1. MnFeCoNi5 (space group P4/mmm): r2SCAN (remark: another spin order may be lower) net moment 11.58 μB/formula unit
2. La4LuSc2AlO12 (space group P-1): r2SCAN net moment per formula unit 0.00 μB
3. tetragonal Cu5Zn4Ga (space group P4/mmm, no. 123): r2SCAN magnetic moment per formula unit 0.00 μB
4. rhombohedral CaYSi2Te6 (space group R3, no. 146): r2SCAN total magnetic moment 0.00 μB/formula unit
5. orthorhombic K2TiO3 (space group Cmcm, no. 63): r2SCAN total spin moment per formula unit 0.00 μB
6. trigonal Ag4NiTe4 (space group P-3m1, no. 164): r2SCAN+rVV10 (remark: the magnetic order is undecided) total magnetic moment per formula unit 0.86 μB
7. rhombohedral NaCu3Te2 (space group R-3m, no. 166): HSE06+D3 net magnetic moment per formula unit 0.00 μB
8. trigonal HfZrO2 (space group P31m, no. 157): r2SCAN magnetic moment 0.00 μB/formula unit
9. monoclinic K7Cu6Au22 (space group C2/m, no. 12): r2SCAN total spin moment 0.00 μB per formula unit
10. hexagonal WRe2C2 (space group P63/mmc, no. 194): r2SCAN total spin moment 0.00 μB/formula unit
11. InPS4 (space group I-4): HSE06 total magnetic moment 0.00 μB/formula unit
12. C5H11NNiO7S (space group P21): r2SCAN+rVV10 magnetic moment per formula unit 0.00 μB